Simulation summary

When PtRb$_4$P$_2$ (R$\bar{3}$m) is calculated with HSE06, the calculated minimum vertical gap between the valence and conduction bands is 1.10 eV.

When Zn$_2$V$_3$TiC$_2$ (P3m1) is calculated with r2SCAN, the ε″ (interband, 0.5 eV) is 48, the ε″ (interband, 0.75 eV) is 44, the ε″ (interband, 1 eV) is 36, the ε″ (interband, 1.25 eV) is 30, the ε″ (interband, 1.5 eV) is 25 and the ε″ (interband, 2 eV) is 22.